r²SCAN+U gives CaMnP2O8 (space group C2/m, no. 12) a shortest P–O distance of 1.50 angstrom, a shortest Mn–O distance of 1.84 angstrom and a shortest Ca–O distance of 2.38 angstrom.

r²SCAN+D3(BJ) predicts that a neutral interstitial O atom in Al2Ta4CN (space group P-3m1, no. 164) (pure-element reservoirs, 32-atom supercell) has a formation energy E_f of -2.40 eV.

r2SCAN meta-GGA gives SrO2 (space group C2/c, no. 15) a principal component of the electric field gradient at the strontium site of -1.76 ×10²¹ V/m², an electric field gradient asymmetry η at the strontium nucleus of 0.59, an unsigned quadrupole coupling constant (QCC) of Sr of 13.0 MHz, a highest NQR transition frequency for Sr of 2.10 MHz, a principal component of the electric field gradient at the oxygen site of 29.6 ×10²¹ V/m² and an electric field gradient asymmetry η at the oxygen nucleus of 0.07.

r²SCAN+rVV10 gives Th2GeSe (space group R-3m) a L* value of 64, a CIE a* of 0.00, a b* value of -2 and a C* of 2.

r²SCAN with HSE06 band edges gives O replacing As in cubic BAs an E_rel (h⁺ capture at q = -1) of 0.14 eV, a mean phonon energy of the q → q + 1 hole-capture transition with q = -1 of 54 meV, a lower bound to the Huang-Rhys S factor for hole capture at a centre in charge state -1 of 2.7 and a 300 K emission peak width (FWHM) for capture of a VBM hole by the -1 charge state of 0.23 eV.

r2SCAN meta-GGA predicts that NbPuO4 (space group C2/c, no. 15) has a CBM effective mass of 5.70 mₑ.

r2SCAN meta-GGA predicts that Pt2CaB (space group P6222, no. 180) has a ρ of 11.27 g cm⁻³, a formation energy with respect to competing phases of -11 meV per atom, a cohesion energy of 5.77 eV atom⁻¹ and a total DOS at the Fermi energy of 0.41 per eV per atom.

r2SCAN meta-GGA gives AlTiCu2 (space group P63/mmc, no. 194) a shortest Cu–Cu distance of 2.45 angstrom, a shortest Cu–Al distance of 2.46 angstrom and a shortest Cu–Ti distance of 2.57 angstrom.

HSE06, with the vacuum from r²SCAN+rVV10 gives ordered W0.5Mo0.5S2 (001) (space group Pnma, no. 62) (against: TiO2) a surface HSE06-calculated ionization energy (IE) of 5.60 eV and a surface HSE06 electron affinity of 4.06 eV.

DFT (PBEsol) gives ordered Ge0.5Si0.5O2 (space group Fdd2, no. 43) (-1.5% uniaxial strain parallel to [001]) a CBM effective mass of 0.50 mₑ.

HSE06 with spin–orbit coupling gives mobile electrons in Ca4P6N12S (space group I-43m, no. 217) a maximum PF/τ at room temperature with a Seebeck coefficient of at least 100 μV/K in magnitude of 3.1 ×10¹⁰ W/(m K² s).

r2SCAN meta-GGA predicts that MgAgAl (space group Imma) has an avg. Bader charge (Mg) of 1.56 e, an avg. Bader charge (Ag) of -1.72 e and an avg. Bader charge (Al) of 0.16 e.

r2SCAN meta-GGA predicts that In5NiTi (space group P4/mmm, no. 123) has a principal component of the electric field gradient at the titanium site of 0.71 ×10²¹ V/m², an electric field gradient asymmetry η at the titanium nucleus of 0.00, an unsigned quadrupole coupling constant (QCC) of Ti of 4.23 MHz, a highest NQR transition frequency for Ti of 0.905 MHz, a principal component of the electric field gradient at the nickel site of -0.27 ×10²¹ V/m² and an electric field gradient asymmetry η at the nickel nucleus of 0.00.

HSE06 hybrid DFT predicts that CuCdF5 (space group C2/m) (remark: doubtful: the run may have ended in a false, metastable or unconverged electronic or spin state) has a largest single-site spin moment (m_max) of 0.710 μB.

r2SCAN meta-GGA gives Sn6Cu4Zr3 (space group I4/mmm, no. 139) a reflectance at 450 nm of 54 %, a reflectance at 550 nm of 55 %, a reflectance at 633 nm of 57 % and a reflectance at 650 nm of 57 %.

r2SCAN meta-GGA predicts that ordered Ga0.5Al1.5O3 (space group P-1, no. 2) has a crystal elongation from the Wulff construction of 1.4, a flatness of the Wulff polyhedron of 1.33, an area fraction of the dominant facet family in the Wulff shape of 42 %, a ⟨γ⟩_Wulff of 1.11 J m⁻², a formation energy E_f of 5 nm NPs of -2.894 eV atom⁻¹ and a Wulff shape sphericity Ψ of 0.82.

HSE06 hybrid DFT predicts that C replacing Si paired with Hf replacing Si in α-quartz SiO2 (space group P3221, no. 154) (remark: C_Si–Hf_Si(-2) can rearrange into a lower defect; C_Si–Hf_Si(-2) has rearranged away from the named sites; the host may rearrange around C_Si–Hf_Si(-2); C_Si–Hf_Si can rearrange into a lower defect) has an E(0/−2) - E_VBM of 6.77 eV and an E_CBM - E(0/−2) of 1.01 eV.

r2SCAN meta-GGA predicts that Ga9Co3Ho2 (space group Cmcm, no. 63) has a g(EF) of 0.35 per eV per atom.

r2SCAN meta-GGA gives the neutral Sc vacancy (site 1 of 2) in InSc8S4 (space group I4/m, no. 87) (pure-element reservoirs, 26-atom supercell) a formation energy E_f of 1.92 eV.

r²SCAN shifted to the HSE06 gap predicts that Ba2AuScO6 (space group Fm-3m) has a direct optical absorption onset E_onset at 10 μm⁻¹ of 3.31 eV, an α at 589 nm (direct transitions only) of 0.00 per μm and an ideal solar conversion efficiency of a 0.5 micron thick PV cell without phonon-assisted absorption of 4.3 %.

r2SCAN meta-GGA gives RhLi5O5 (space group C2/m, no. 12) a magnetic moment of 0.00 μB/atom.

r2SCAN meta-GGA gives TiTa2Nb (space group F-43m) a shortest Ta–Ta distance of 2.85 angstrom, a shortest Ti–Nb distance of 2.85 angstrom and a shortest Ti–Ta distance of 2.85 angstrom.

r²SCAN+rVV10 shifted to the HSE06 gap predicts that TiAcKS4 (space group P21/m, no. 11) has a refractive index along c* at a wavelength of 589 nm of 2.30, a refractive index at 589 nm for light polarized along b of 2.37 and a na(589 nm) of 2.45.

r²SCAN+rVV10 predicts that 49.3B2O3-25.4BaO-25.4SiO2 glass (mol%) (remark: a learned potential made the glass) has a mass density of 2.977 g cm⁻³, a Young's modulus E of 45.856 GPa, a mean cation coordination number of 4.148, an average bond length of 1.906 angstrom and a per-atom formation energy of -2.778 eV atom⁻¹.